Crystal, Symmetry, Functional, Long-wavelength limit of the optical refractive index n∞, Clamped-ion dielectric permittivity ε(∞), 589 nm refractive index, Double refraction at long wavelengths, 589 nm birefringence, Direct-transition absorption onset at α = 1 × 10⁴ cm⁻¹ [eV]
Cs2LiScBi2, Ibam, r2SCAN+rVV10 shifted to the HSE06 gap, 2.71, 7.34, 3.34, 0.266, 0.312, 1.74